Calculated properties

Formula & Symmetry & System & Functional & Remark & Zero-phonon transition energy for hole capture by the q = -1 defect [eV] & Franck-Condon shift dFC for capture of a hole by a center of charge -1 [eV] & Mean phonon energy ħω for hole capture at q = -1 [meV] & Lower bound on the electron–phonon coupling strength (Huang–Rhys S) for hole capture at defect charge -1 & Classical barrier ΔEb for non-radiative hole capture in the -1 charge state [eV] & Emission peak energy for radiative hole capture in charge state -1 [eV] \\
\hline
AlBCaO₄ & Ccc2 & Si_B & r²SCAN with HSE06 band edges & further charges may be stable & 4.98 & 1.35 & 76 & 17.7 & 2.44 & 3.63 \\